First-principles data

formula	space group	method	result
AuIrNiZn3Zr3	P-6, #174	r2SCAN meta-GGA	mean Bader basin volume V_Bader of Zr 14.1 Å³; mean Bader basin volume V_Bader of Ni 18.1 Å³; mean Bader basin volume V_Bader of Ir 24.3 Å³; mean Bader basin volume V_Bader of Au 22.7 Å³; mean Bader basin volume V_Bader of Zn 14.9 Å³
AgI5Rb6	C2/m, #12	r2SCAN+rVV10	mean Bader basin volume V_Bader of Rb 31.3 Å³; mean Bader basin volume V_Bader of Ag 59.7 Å³; mean Bader basin volume V_Bader of I 64.7 Å³
Co5Ni	Cm, #8	r2SCAN meta-GGA	mean Bader basin volume V_Bader of Co 10.6 Å³; mean Bader basin volume V_Bader of Ni 10.8 Å³
CuGeS7Y3	P6_3, #173	r2SCAN meta-GGA	mean Bader basin volume V_Bader of Y 14.6 Å³; mean Bader basin volume V_Bader of Cu 12.9 Å³; mean Bader basin volume V_Bader of Ge 11.8 Å³; mean Bader basin volume V_Bader of S 25.3 Å³
AgNaRb2Se2	Ibam, #72	r2SCAN+rVV10	mean Bader basin volume V_Bader of Rb 29.5 Å³; mean Bader basin volume V_Bader of Na 9.6 Å³; mean Bader basin volume V_Bader of Ag 22.1 Å³; mean Bader basin volume V_Bader of Se 40.8 Å³
CoPd4Ti5	Pmm2, #25	r2SCAN meta-GGA	mean Bader basin volume V_Bader of Ti 10.7 Å³; mean Bader basin volume V_Bader of Co 16.7 Å³; mean Bader basin volume V_Bader of Pd 20.2 Å³
Cu7Al3	C2/m	r2SCAN meta-GGA	mean Bader basin volume V_Bader of Cu 14.2 Å³; mean Bader basin volume V_Bader of Al 7.6 Å³
full-Heusler BiLi2Tl	-	r2SCAN meta-GGA	mean Bader basin volume V_Bader of Li 4.1 Å³; mean Bader basin volume V_Bader of Tl 34.6 Å³; mean Bader basin volume V_Bader of Bi 48.6 Å³
Ag2In3NiY3	P-62m, #189	r2SCAN meta-GGA	mean Bader basin volume V_Bader of Y 16.5 Å³; mean Bader basin volume V_Bader of Ni 18.1 Å³; mean Bader basin volume V_Bader of Ag 27.5 Å³; mean Bader basin volume V_Bader of In 25.2 Å³
Mg11Y3	Immm, #71	r2SCAN meta-GGA	mean Bader basin volume V_Bader of Y 22.9 Å³; mean Bader basin volume V_Bader of Mg 25.4 Å³
Cu2GeNi	I4/mmm, #139	r2SCAN meta-GGA	mean Bader basin volume V_Bader of Cu 11.1 Å³; mean Bader basin volume V_Bader of Ni 11.4 Å³; mean Bader basin volume V_Bader of Ge 13.8 Å³
C15H12BrFN2O4	P1, #1	r2SCAN+rVV10	mean Bader basin volume V_Bader of C 10.1 Å³; mean Bader basin volume V_Bader of H 6.0 Å³; mean Bader basin volume V_Bader of O 16.3 Å³; mean Bader basin volume V_Bader of N 6.4 Å³; mean Bader basin volume V_Bader of Br 35.9 Å³; mean Bader basin volume V_Bader of F 13.5 Å³
AsMnPdPt4	P4/mmm, #123	r2SCAN meta-GGA	mean Bader basin volume V_Bader of Mn 10.0 Å³; mean Bader basin volume V_Bader of Pd 15.1 Å³; mean Bader basin volume V_Bader of Pt 18.1 Å³; mean Bader basin volume V_Bader of As 12.6 Å³
Cl2HgIK	P2_1/m, #11	r2SCAN+rVV10	mean Bader basin volume V_Bader of K 22.7 Å³; mean Bader basin volume V_Bader of Hg 24.9 Å³; mean Bader basin volume V_Bader of I 55.4 Å³; mean Bader basin volume V_Bader of Cl 31.7 Å³
CsFSe2Th	P2_1/m, #11	r2SCAN+rVV10	mean Bader basin volume V_Bader of Cs 38.7 Å³; mean Bader basin volume V_Bader of Th 21.8 Å³; mean Bader basin volume V_Bader of Se 42.6 Å³; mean Bader basin volume V_Bader of F 17.9 Å³
Cu5Cr2O2(PO4)4	C2/m	r2SCAN+U	mean Bader basin volume V_Bader of Cu 10.4 Å³; mean Bader basin volume V_Bader of Cr 7.5 Å³; mean Bader basin volume V_Bader of P 2.8 Å³; mean Bader basin volume V_Bader of O 13.3 Å³